DFT results

NaBrO4·H2O (No. 15) by r²SCAN → hole mass (along b) 3.7 m_e, hole mass (at 18° from the normal to the bc plane) 42 m_e
LiNdBe2H8 (P-3) by r²SCAN → hole mass (in the ab plane) 1.0 m_e, hole mass (along c) 1.1 m_e
K2Th(AsO4)2 (P21/c) by r²SCAN → hole mass (at 16° from c) 15 m_e, hole mass (along b) 18 m_e, hole mass (at 16° from the normal to the bc plane) 26 m_e
CrLiSi2O6 (No. 14) by r2SCAN+U → hole mass (along b) 8.6 m_e, hole mass (at 20° from the normal to the bc plane) 8.6 m_e
IrRbIO6 (No. 149) by r²SCAN → hole mass (in the ab plane) 2.6 m_e, hole mass (along c) 16 m_e
C10H5F4MnO2 (P-1) by r2SCAN+rVV10 → hole mass (at 3° from a) 9.9 m_e, hole mass (at 11° from the normal to the ac plane) 49 m_e
strontium europium titanium oxide (SrEu2Ti2O7) (No. 139) by r²SCAN → hole mass (in the ab plane) 24 m_e
sodium thallium mercury sulfide (NaTlHgS2) (No. 12) by r2SCAN+rVV10 → hole mass (along b) 0.46 m_e, hole mass (at 3° from a) 0.66 m_e, hole mass (at 3° from the normal to the ab plane) 14 m_e
Fe2Cl3F (C2/m) by r2SCAN+U+rVV10 → hole mass (along b) 9.6 m_e
Sr2B5O9(OH)·H2O (No. 1) by r²SCAN → hole mass (at 10° from [011]) 6.8 m_e, hole mass (at 24° from b) 11 m_e, hole mass (at 9° from the normal to the bc plane) 34 m_e
Ba2OSe (No. 129) by r2SCAN+rVV10 → hole mass (in the ab plane) 7.1 m_e, hole mass (along c) 0.48 m_e
P4N3Cl11 (No. 146) by r2SCAN+rVV10 → hole mass (in the ab plane) 24 m_e, hole mass (along c) 12 m_e
DyI2Cl (No. 12) by r2SCAN+rVV10 → hole mass (at 3° from [101]) 0.60 m_e, hole mass (along b) 2.0 m_e, hole mass (at 5° from [10−1]) 2.1 m_e
C12H14N4O2 (No. 14) by r2SCAN+rVV10 → hole mass (at 4° from [101]) 7.4 m_e, hole mass (along b) 18 m_e, hole mass (at 4° from [10−1]) 23 m_e
GaAlN2 (P3m1) by r²SCAN → hole mass (in the ab plane) 1.3 m_e, hole mass (along c) 3.5 m_e
rubidium silver calcium fluoride (Rb3Ag2CaF9) (No. 164) by r²SCAN → hole mass (in the ab plane) 1.9 m_e, hole mass (along c) 13 m_e
KDy(SO4)2·H2O (No. 14) by r²SCAN → hole mass (along b) 24 m_e, hole mass (at 4° from [101]) 24 m_e, hole mass (at 6° from [10−1]) 44 m_e
francium uranium iodide (FrUI6) (No. 5) by r2SCAN+U → hole mass (along b) 0.97 m_e, hole mass (at 13° from [10−1]) 2.6 m_e, hole mass (at 16° from [101]) 4.5 m_e
strontium bismuth oxide (SrBiO3) (No. 14) by r²SCAN → hole mass (along b) 0.61 m_e, hole mass (along a) 0.82 m_e, hole mass (normal to the ab plane) 8.7 m_e
MnTlIO6 (No. 149) by r²SCAN → hole mass (in the ab plane) 1.5 m_e, hole mass (along c) 0.34 m_e
Ba2SnS4 (Ama2) by r2SCAN+rVV10 → hole mass (along a) 0.90 m_e, hole mass (along c) 1.7 m_e, hole mass (along b) 2.8 m_e
Sr2(SeO4)F2 (C2/c) by r²SCAN → hole mass (along c) 1.6 m_e, hole mass (along b) 2.9 m_e
Li2NpPuS4 (P2/m) by r²SCAN → hole mass (along b) 0.33 m_e, hole mass (at 2° from the normal to the ab plane) 3.3 m_e, hole mass (at 2° from a) 15 m_e
FrMgCoF6 (Imma) by r2SCAN+U → hole mass (along a) 7.2 m_e, hole mass (along b) 20 m_e, hole mass (along c) 49 m_e